Simulation summary

Ca4IrSn in C2/c by r2SCAN -> calculated density 4.39 g/cm^3